{"formula": "AlInN2", "sg": "P3m1", "xc": "MACE-MPA-0 (machine-learned potential)", "unit cell volume [Å³]": 106.0, "number of formula units Z": 2}
{"formula": "Co3BSn", "sg": "Pm-3m", "xc": "DFT-LDA", "unit cell volume [Å³]": 54.31, "number of atoms in the cell": 5}
{"formula": "Ni2Ti", "sg": "P63/mmc", "xc": "PET-OMat-S (machine-learned potential)", "unit cell volume [Å³]": 149.6, "number of atoms in the cell": 12}
{"formula": "Tm2O3 (thulium sesquioxide)", "sg": "R-3c", "xc": "HSE06 hybrid DFT", "unit cell volume (hexagonal axes) [Å³]": 411.0, "number of formula units Z": 6, "volume per atom [Å³]": 13.70}